Computed values

Task: estimate the r2SCAN+SOC result for electrons as charge carriers in Ba$_{3}$Sr$_{3}$As$_{4}$P$_{2}$ (P$\bar{6}$2m) (remark: The undoped crystal's own electrons and holes change the coefficient by 10 μV/K or more up to 10¹⁸ per cm³ at 600 K and up to 10¹⁹ at 900 K, and the second set's often at heavier doping and lower temperature too. Those values hang on the gap, and on giving electrons and holes the same relaxation time. r2SCAN usually makes a gap too narrow. HSE06 gives these bands a gap of 0.87 eV).
Answer: Seebeck coefficient at 600 K and a carrier concentration of 1e+18 cm⁻³ -498 μV K⁻¹, Seebeck coefficient at 600 K and a carrier concentration of 1e+19 cm⁻³ -327 μV K⁻¹, Seebeck coefficient at 600 K and a carrier concentration of 1e+20 cm⁻³ -157 μV K⁻¹ and Seebeck coefficient at 600 K and a carrier concentration of 1e+21 cm⁻³ -71 μV K⁻¹

Q: What does r2SCAN+SOC give for electrons as charge carriers in potassium copper hafnium sulfide KCuHfS$_{3}$ (Cmcm) (remark: The undoped crystal's own electrons and holes change the coefficient by 10 μV/K or more up to 10¹⁸ per cm³ at 900 K, and the second set's often at heavier doping and lower temperature too. Those values hang on the gap, and on giving electrons and holes the same relaxation time. r2SCAN usually makes a gap too narrow. HSE06 gives these bands a gap of 1.64 eV)?
A: The Seebeck coefficient at 600 K and a carrier concentration of 1e+18 cm⁻³ is -686 μV K⁻¹, the Seebeck coefficient at 600 K and a carrier concentration of 1e+19 cm⁻³ is -488 μV K⁻¹, the Seebeck coefficient at 600 K and a carrier concentration of 1e+20 cm⁻³ is -291 μV K⁻¹ and the Seebeck coefficient at 600 K and a carrier concentration of 1e+21 cm⁻³ is -101 μV K⁻¹.